Calculated properties

At the DFT-LDA level, AuAg2In (space group P4/mmm) shows a min. optical phonon freq. at Γ (imag. as negative) of 82.14 cm-1. At the PET-MAD-S 1.6 (machine-learned potential) level, Zr6PtSi2 (space group P-62m) shows a min. optical phonon freq. at Γ (imag. as negative) of 90.06 cm-1. At the DFT (PBEsol) level, ScZr3C (space group Pm-3m) (fixed ScZr3O cell) shows a min. optical phonon freq. at Γ (imag. as negative) of 147.9 cm-1. At the hybrid DFT (HSE06) level, LaMgNi2Ga2 (space group P-3m1) (under 9 GPa pressure) shows a min. optical phonon freq. at Γ (imag. as negative) of 107.4 cm-1. At the EAM (force field) level, TiCoAl (space group I4mm) (remark: doubtful: it relaxed to a cell whose proportions differ from the given one's by over 8%) shows a min. optical phonon freq. at Γ (imag. as negative) of 176.2 cm-1. At the PET-OMat-S (machine-learned potential) level, Cd4Zn4S7Se (space group P3m1) shows a min. optical phonon freq. at Γ (imag. as negative) of 21.38 cm-1, an isotropic average of the lattice thermal conductivity tensor at 300 K of 4.633 W/(m·K), a lattice contribution to the thermal conductivity normal to the c axis at 300 K of 5.031 W/(m·K), a κL,c(300 K) of 3.836 W/(m·K) and an isotopically pure lattice thermal conductivity κ_pure at 300 K, averaged over x, y and z of 4.760 W/(m·K). At the r2SCAN+D3(BJ) level, GeF4 (space group I-43m) (under 3 GPa pressure) shows a min. optical phonon freq. at Γ (imag. as negative) of 167.0 cm-1. At the DFT (PBEsol) level, chalcopyrite CdSnP2 ([001], [100] shear strain component = +6.75%) shows a min. optical phonon freq. at Γ (imag. as negative) of 55.41 cm-1.